{"compound": "HfS2Br2", "space_group": "C2/m", "system": "(001) in-plane biaxial strain of +3%", "method": "r2SCAN+D3(BJ)", "mean in-plane stress, positive in tension [GPa]": 2.647}
{"compound": "CsCl-type CoSi", "space_group": "Pm-3m", "system": "-1.5% biaxial strain in the (001) plane", "method": "r²SCAN", "remark": "doubtful", "mean in-plane stress, positive in tension [GPa]": -3.519}